Simulation summary

## AgAlSe2 in P3m1, #156
r2SCAN meta-GGA results
r2SCAN band gap without spin-orbit coupling: 1.47 eV
measured: AgAlSe2 (chalcopyrite, I-42d): band gap 2.55 eV

## BaScNi4P4 in P4/mmm, #123
r2SCAN meta-GGA results
ρλ along the worst axis: 24.0 ×10⁻¹⁶ Ω m²

## YSc2Se4 in Cmcm, #63
r2SCAN meta-GGA results
interband part of Im ε(ω) at a photon energy of 0.5 eV: 14
interband part of Im ε(ω) at a photon energy of 0.75 eV: 12
interband part of Im ε(ω) at a photon energy of 1 eV: 6.4
interband part of Im ε(ω) at a photon energy of 1.25 eV: 4.5
interband part of Im ε(ω) at a photon energy of 1.5 eV: 2.1
interband part of Im ε(ω) at a photon energy of 2 eV: 0.89

## InTiS2 in C2/m
r2SCAN meta-GGA results
In-5s N(E_F) per eV per In atom: 0.095
In-5p N(E_F) per eV per In atom: 0.39
Ti-3d N(E_F) per eV per Ti atom: 1.25
S-3p N(E_F) per eV per S atom: 0.11

## Cu2SiTe3 in Cc
r2SCAN+rVV10 and r2SCAN results
mean optical dielectric constant: 14.43

## SrPtAs2 in Cmcm
r2SCAN meta-GGA results
Sr-4d N(E_F) per eV per Sr atom: 0.14
Pt-5d N(E_F) per eV per Pt atom: 0.24
As-4s N(E_F) per eV per As atom: 0.036
As-4p N(E_F) per eV per As atom: 0.31

## AlN0.933Sb0.067 in P63mc, random alloy
HSE06 hybrid DFT results
computed band gap with SOC: 2.04 eV

## AgBi5S8 in F-43m
r2SCAN+rVV10 results
formation energy relative to the convex hull: 65 meV per atom
cohesive energy: 3.25 eV per atom
volumetric mass density: 6.06 g/cm³
formation energy with SOC: -0.237 eV per atom

## Cu2GaAlS4 in I-4, #82
r2SCAN meta-GGA results
softest optical mode frequency at q = 0 (negative if unstable): 83.02 cm^-1
average high-frequency dielectric constant: 6.651
κ_L along the c axis at 300 K: 8.279 W/(m·K)
direction-averaged n(0): 2.579

## LiBaPuSe3 in Cmcm, #63
r2SCAN+rVV10 shifted to the HSE06 gap results
computed E_onset − E_g: 0.33 eV
direct absorption onset at α = 10 μm⁻¹: 3.71 eV
α_dir(589 nm): 0.00 per μm
ideal PCE at 0.5 μm absorber thickness (direct transitions only): 12.0 %

## Nb2Ru3Sn2 in R3m, #160
HSE06 with spin–orbit coupling results
σ_a/τ (undoped, 600 K): 0.010 ×10¹⁸ per Ω m s
σ_a/τ (undoped, 900 K): 0.18 ×10¹⁸ per Ω m s
ratio of c-axis electrical conductivity to relaxation time at 600 K without doping: 0.011 ×10¹⁸ per Ω m s
ratio of c-axis electrical conductivity to relaxation time at 900 K without doping: 0.19 ×10¹⁸ per Ω m s

## SrCaRh2Ge2 in P4mm, #99
r2SCAN meta-GGA results
plasma frequency: 3.56 eV
√⟨v_F²⟩: 4.08 ×10⁵ m/s
product of electrical resistivity ρ and carrier mean free path λ: 16.8 ×10⁻¹⁶ Ω m²
minimum unscreened plasma frequency: 3.47 eV
Drude plasma energy (maximum over directions): 3.74 eV
ρ_0λ along the best axis: 15.9 ×10⁻¹⁶ Ω m²

## BaCa2MgIn4 in R-3m, #166
r2SCAN meta-GGA results
modulus of the calcium nuclear quadrupole coupling e²Qq/h: 1.22 MHz
highest-frequency Ca NQR line: 0.262 MHz
V_zz at the Mg nucleus: -1.07 ×10²¹ V/m²
η of the EFG at Mg: 0.00
modulus of the magnesium nuclear quadrupole coupling e²Qq/h: 5.16 MHz
highest-frequency Mg NQR line: 1.55 MHz

## Li4Sc3NpSe8 in R-3m, #166
r2SCAN meta-GGA results
average net Bader charge per Li atom: 0.91 e
average net Bader charge per Sc atom: 1.81 e
average net Bader charge per Np atom: 1.78 e
average net Bader charge per Se atom: -1.35 e

## GdInI6 in C2, #5
HSE06 hybrid DFT results
computed E_g^dir: 2.45 eV
computed band gap with SOC: 2.10 eV

## BaVBiO6 in P312, #149
r2SCAN+D3(BJ) results
volume: 15.5 Å³ per atom